Calculated properties

Bi8Se in P21/m was studied in r2SCAN+rVV10, where its net moment equals 0.00 μB/formula unit.
Within HSE06+D3, Bi2GeS4 in R-3m is found to have a net moment of 0.00 μB/formula unit.